Simulation summary

1. SrLaCuBO5 (P4bm): SevenNet-l3i5 (machine-learned potential) unit-cell volume (18 atoms) 229.9 Å³
2. AsSe2 (C2/m): PBEsol+D3(BJ) unit cell volume (Z = 4) 270.3 Å³
3. Hg5SnSe4Te2 (Pmm2): PET-MAD-S 1.6 (machine-learned potential) unit cell volume 318.6 Å³, number of atoms in the cell 12
4. TiCl2 (P6_3/mmc): HSE06+D3 unit cell volume (6 atoms) 118.0 Å³, volume per atom 19.66 Å³
5. LiSrCrN3 (P21): DFT (r2SCAN) unit cell volume 158.5 Å³, number of formula units Z 2
6. LiIn3GaP3TeS (Imm2): r²SCAN+rVV10 unit cell volume (Z = 2) 498.2 Å³
7. AlGaNAs (Pmm2): DFT (PBEsol) cell volume (Z = 1) 64.12 Å³
8. Ag2In5Sn (Cm): DFT (PBEsol) volume of the conventional unit cell (Z = 2) 367.4 Å³, volume per atom 22.96 Å³
9. Li2CuPS4 (I-4): DFT (r2SCAN) unit-cell volume (Z = 2) 298.0 Å³
10. NaCl-type NaBr: MACE-MPA-0 (machine-learned potential) cell volume V 220.8 Å³, number of formula units Z 4, volume per atom 27.59 Å³
11. Pb5O8 (R-3m): hybrid DFT (HSE06) volume of the unit cell (hexagonal axes, Z = 3) 671.2 Å³, volume per atom 17.21 Å³
12. cubic SrSnO3: CHGNet 0.3.0 (machine-learned potential) unit-cell volume (Z = 1) 69.65 Å³
13. LuSF (R-3m): DFT (r2SCAN) cell volume (hexagonal axes, 18 atoms) 329.2 Å³
14. CsCoF3 (P63/mmc): DFT (PBEsol) unit cell volume 172.1 Å³, number of atoms in the cell 10, volume per atom 17.21 Å³
15. YAlO3 (R-3): SevenNet-0 (machine-learned potential) unit-cell volume (hexagonal axes, Z = 6) 348.0 Å³
16. GeSnO4 (Cmmm): SevenNet-l3i5+D3(BJ) (machine-learned potential) conventional cell volume 131.7 Å³, number of formula units Z 2, volume per atom 10.97 Å³
17. Tl2O3 (Pmma): DFT (r2SCAN) unit cell volume (Z = 2) 150.1 Å³
18. NbRhPtPd (I-4m2): DFT (r2SCAN) conventional cell volume 121.2 Å³, number of formula units Z 2
19. KSnF3 (R-3): hybrid DFT (HSE06) volume of the unit cell (hexagonal axes, Z = 6) 614.4 Å³, volume per atom 20.48 Å³
20. LaRh6Sb4 (P-6m2): DFT (r2SCAN) cell volume (11 atoms) 202.9 Å³
21. Y2Sc2AlN5 (C2/m): PET-OMAD-S (machine-learned potential) volume of the unit cell 239.2 Å³, number of atoms in the cell 20
22. Nb6V3O11 (P1): r²SCAN+U cell volume V 236.6 Å³, number of atoms in the cell 20
23. PbVO3Cl (Pnma): BEEF-vdW volume of the conventional unit cell (24 atoms) 437.8 Å³
24. t-HfO2: SevenNet-0 (machine-learned potential) volume of the conventional unit cell (Z = 2) 67.67 Å³
25. TaNbAu (Ima2): MACE-MPA-0 (machine-learned potential) unit cell volume 220.3 Å³, number of formula units Z 4
26. La3Al (I4/mmm): DFT (r2SCAN) unit cell volume 244.8 Å³, number of atoms in the cell 8
27. TiSSe (P3m1): PBE+D3(BJ) unit cell volume (Z = 4) 236.3 Å³
28. ThNiSnH2 (P6_3/mmc): DFT (r2SCAN) unit-cell volume (Z = 2) 140.3 Å³
29. PbHgSTe (Pmm2): PET-OMAD-S (machine-learned potential) unit cell volume (Z = 1) 117.6 Å³, volume per atom 29.40 Å³
30. Sr2ThCu2S5 (C2/m): DFT (PBEsol) volume of the conventional unit cell 429.3 Å³, number of formula units Z 2, volume per atom 21.47 Å³
31. chalcopyrite BeGeAs2: DFT (r2SCAN) unit cell volume 316.3 Å³, number of formula units Z 4
32. KMn2Cl6 (I-42m): r²SCAN+U+rVV10 volume of the conventional unit cell (Z = 2) 445.9 Å³, volume per atom 24.77 Å³